Computed values

PET-OMAD-S (machine-learned potential) gives YLuSn [P4/nmm] a lowest zone-center optical phonon frequency (negative if imaginary) of 64.99 cm-1.

r2SCAN predicts that CaScLi₂Ga₂ [P-3m1, #164] (biaxially strained by +3% in the (0001) plane) has a lowest zone-center optical phonon frequency (negative if imaginary) of 76.46 cm-1.

HSE06 predicts that TaV₂N [C2/m, #12] has a lowest zone-center optical phonon frequency (negative if imaginary) of 179.9 cm-1.

r2SCAN gives Ba₂CdWO₆ [I4/m, #87] (remark: doubtful: two programs disagree under PBEsol) a lowest zone-center optical phonon frequency (negative if imaginary) of 34.95 cm-1.

LDA predicts that AgZr2Al [P4/mmm] has a lowest zone-center optical phonon frequency (negative if imaginary) of 116.9 cm-1.

HSE06 gives digallium pentatelluride (Ga₂Te₅) [I4/m, #87] (ε_[100] = +0.75%, uniaxial) a lowest zone-center optical phonon frequency (negative if imaginary) of 63.93 cm-1.

PBE0-1/3 predicts that GaAl₃Sb₃As [Pmm2, #25] has a lowest zone-center optical phonon frequency (negative if imaginary) of 67.40 cm-1.

PBEsol gives BaNiAuP [P4/nmm, #129] a lowest zone-center optical phonon frequency (negative if imaginary) of 30.53 cm-1.

EAM (force field) predicts that TiNi₂ [Fd-3m, #227] (ε_[001] = -1.6%, uniaxial) has a lowest zone-center optical phonon frequency (negative if imaginary) of 77.68 cm-1.

N12 predicts that hcp ruthenium [P6₃/mmc, #194] (ε_[0001] = -1.5%, uniaxial) has a lowest zone-center optical phonon frequency (negative if imaginary) of 202.3 cm-1.

r2SCAN predicts that CaHg [Cmcm, #63] has a lowest zone-center optical phonon frequency (negative if imaginary) of 50.38 cm-1.

PBEsol predicts that In5AlP4As2 [P3m1] (+1.6% biaxial strain in the (0001) plane) has a lowest zone-center optical phonon frequency (negative if imaginary) of 31.78 cm-1.

r2SCAN predicts that B₂NP [Pmn2₁, #31] (at 6 gigapascals) has a lowest zone-center optical phonon frequency (negative if imaginary) of 234.3 cm-1.

r2SCAN gives mercury(II) molybdate (HgMoO₄) [C2/c, #15] (ε_biax = +2.4% in the (100) plane, all other strains zero) a lowest zone-center optical phonon frequency (negative if imaginary) of 58.66 cm-1, an average high-frequency dielectric constant of 4.791 and a directionally averaged long-wavelength refractive index of 2.189.

r2SCAN predicts that bismuth selenide (Bi₂Se₃) [R-3c, #167] (same cell size and shape as Bi₂S₃) has a lowest zone-center optical phonon frequency (negative if imaginary) of 19.93 cm-1.

LDA predicts that rhenium ditelluride (ReTe₂) [P6₃/mmc, #194] has a lowest zone-center optical phonon frequency (negative if imaginary) of 26.07 cm-1.

PBEsol gives Ta₂W₂Mo [C2/m, #12] a lowest zone-center optical phonon frequency (negative if imaginary) of 118.8 cm-1.

PET-MAD-S 1.6 (machine-learned potential) gives Pb₃Si₂C₃ [Fmm2, #42] a lowest zone-center optical phonon frequency (negative if imaginary) of -157.2 cm-1.

SevenNet-0 (machine-learned potential) gives ZnGaAl [F-43m] a lowest zone-center optical phonon frequency (negative if imaginary) of 128.5 cm-1.

PET-OMat-S (machine-learned potential) gives Pb₂FeNbO₆ [P4/mmm, #123] a lowest zone-center optical phonon frequency (negative if imaginary) of -158.1 cm-1.

EAM (force field) predicts that WTi₂Pt [P4/mmm, #123] has a lowest zone-center optical phonon frequency (negative if imaginary) of 66.22 cm-1.

rVV10 predicts that C₁₀Br₈N₂ [P2₁/c, #14] (at 2 gigapascals) has a lowest zone-center optical phonon frequency (negative if imaginary) of 27.65 cm-1.

r2SCAN gives lead chloride (PbCl₂) [P2₁/m, #11] a lowest zone-center optical phonon frequency (negative if imaginary) of 39.33 cm-1.

r2SCAN+D3(BJ) predicts that lutetium oxyiodide (LuOI) [P4/nmm, #129] has a lowest zone-center optical phonon frequency (negative if imaginary) of 51.97 cm-1, a Tr(κL)/3 at 300 K of 5.053 W/m·K, a κL (⊥ c, 300 K) of 7.294 W/m·K, a κL along the c axis at 300 K of 0.570 W/m·K and an average lattice thermal conductivity of the isotopically pure crystal at 300 K of 5.061 W/m·K.